Simulation summary

TiAl₅ [C2/m] was studied in PBEsol+DMFT, where its γ equals 12.096 mJ/(mol K²).

Within r2SCAN meta-GGA, TlRu₂O₈ [C2/m] is found to have an energy above the hull (EAH) of 92 meV atom⁻¹, a cohesive energy (E_coh) of 4.16 eV atom⁻¹, a Fermi-level density of states of 0.60 per eV per atom, a band value of the electronic specific heat coefficient of 15.5 mJ/(mol K²), a mass density of 4.74 g cm⁻³ and a ΔHf (incl. SOC) of -0.744 eV atom⁻¹.

MgNi6As3P [P-6m2] was studied in r2SCAN meta-GGA, where its energy above the hull (EAH) equals 58 meV atom⁻¹, its cohesive energy (E_coh) equals 4.16 eV atom⁻¹, its Fermi-level density of states equals 0.52 per eV per atom, its band value of the electronic specific heat coefficient equals 13.4 mJ/(mol K²) and its mass density equals 7.41 g cm⁻³.

Gd₂YMg₃AgAu₂ [Amm2] was studied in r2SCAN meta-GGA, where its energy above the hull (EAH) equals 0.0 meV atom⁻¹, its cohesive energy (E_coh) equals 3.57 eV atom⁻¹, its Fermi-level density of states equals 0.71 per eV per atom, its band value of the electronic specific heat coefficient equals 15.12 mJ/(mol K²), its mass density equals 7.79 g cm⁻³ and its ΔHf (incl. SOC) equals -0.589 eV atom⁻¹.

Within PBEsol+DMFT, IrCoGe₂ [P4/mmm] is found to have a γ of 8.840 mJ/(mol K²).

a-Si-Sr-Al-O-N (cation ratio Si:Sr:Al = 70:24:6, N/(N+O) = 0.68) was studied in r2SCAN+rVV10 (remark: a learned potential made the glass), where its vibrational entropy (300 K) equals 1.74 k_B per atom and its zero-point vibrational energy (ZPVE) equals 96.6 meV atom⁻¹.

Within PBEsol+DMFT, tetragonal TiIr (-1.6% [110] uniaxial strain) is found to have a γ of 5.578 mJ/(mol K²).

Within PBEsol+DMFT, V₂Fe₅Pt [C222] is found to have a γ of 56.136 mJ/(mol K²).

CoNb [Pm-3m] (on the lattice of CoV) was studied in PBEsol+DMFT, where its γ equals 11.464 mJ/(mol K²).

Within r2SCAN meta-GGA, Ba₂MgZn₇ [P-4m2] is found to have an energy above the hull (EAH) of 62 meV atom⁻¹, a cohesive energy (E_coh) of 1.78 eV atom⁻¹, a Fermi-level density of states of 0.77 per eV per atom, a band value of the electronic specific heat coefficient of 18.1 mJ/(mol K²) and a mass density of 5.49 g cm⁻³.

VCo2 [Immm] (on the lattice of VPt2) was studied in PBEsol+DMFT, where its γ equals 40.02 mJ/(mol K²).

La2Ir3ZnP4 [P-4m2] was studied in r2SCAN meta-GGA, where its energy above the hull (EAH) equals 67 meV atom⁻¹, its cohesive energy (E_coh) equals 5.47 eV atom⁻¹, its Fermi-level density of states equals 0.33 per eV per atom, its band value of the electronic specific heat coefficient equals 7.8 mJ/(mol K²), its mass density equals 10 g cm⁻³ and its ΔHf (incl. SOC) equals -1.039 eV atom⁻¹.